Simulation summary

Task: estimate the DFT-r2SCAN result for Sc2ZrAu2 [P4/mbm, #127].
Answer: ΔE_hull 66 meV per atom, atomization energy per atom 4.75 eV atom⁻¹, Fermi-level density of states 0.83 per eV per atom, band-structure Sommerfeld coefficient γ_band 9.80 mJ/(mol K²), density 9.25 g/cc and formation enthalpy with spin-orbit coupling -0.676 eV atom⁻¹

Q: What does DFT-r2SCAN give for V4Mn2Ge3C3 [C2/c, #15]?
A: The ΔE_hull is 85 meV per atom, the atomization energy per atom is 5.33 eV atom⁻¹, the Fermi-level density of states is 0.51 per eV per atom, the band-structure Sommerfeld coefficient γ_band is 14.5 mJ/(mol K²) and the density is 6.65 g/cc.

Q: What does PET-OMAD-S (machine-learned potential) give for Nb3Au [P4/mmm, #123]?
A: The minimum optical phonon frequency ω_min at the Γ point (imaginary modes negative) is 111.9 cm⁻¹, the average linear CTE at 300 K is 10.07 ×10⁻⁶ K⁻¹, the macroscopic Grüneisen parameter at 300 K is 2.238, the constant-pressure heat capacity at 300 K is 97.44 J/(mol K) and the absolute entropy at 298.15 K is 148.76 J/(mol K).

Task: estimate the DFT-r2SCAN result for Zn3Sn2O7 [Cmc21, #36].
Answer: S_vib(50 K) 16 J/(mol K), S_vib(100 K) 62 J/(mol K), S_vib(200 K) 162 J/(mol K), S_vib(298 K) 246 J/(mol K), S_vib(600 K) 427 J/(mol K) and S_vib(1000 K) 574 J/(mol K)